Computed values

Compound, Space group, Theory, Result
Ca2 O6 Pu1 Rb3, C2/m, r2SCAN, energy above hull 0.0 meV/atom; cohesive energy 4.83 eV/atom; density 5.48 g/cm³; formation energy with spin-orbit coupling -2.636 eV/atom
Al1 Pt1 W6, Pm-3, PBEsol, volume 15.4 Å³/atom